{"compound": "lonsdaleite (C)", "space_group": "P63/mmc", "system": "(0001) surface, 6.2 Å film, hydrogen-capped", "method": "r2SCAN", "surface energy γ relative to the bulk crystal and gas-phase H₂ [J m⁻²]": -1.021}
{"compound": "Si", "system": "(111)-oriented surface, slab thickness 12.6 Å, H-passivated", "method": "PBEsol", "remark": "doubtful: it includes the strain energy of another functional's geometry", "surface energy γ relative to the bulk crystal and gas-phase H₂ [J m⁻²]": 0.148}